Computed values

C$_{34}$H$_{30}$N$_{2}$NiO$_{12}$ [P$\bar{1}$] / r2SCAN+rVV10 / magnetization M 0.03 Bohr magnetons per atom
HfPt6Ag [R-3m] / r2SCAN / magnetization M 0.00 Bohr magnetons per atom
Al1 Cl6 Ni1 [C2/m], +3% biaxial strain in the (100) plane / optPBE-vdW / magnetization M 0.12 Bohr magnetons per atom
O56 P16 Ta7 [P$\bar{1}$] / r2SCAN / magnetization M 0.04 Bohr magnetons per atom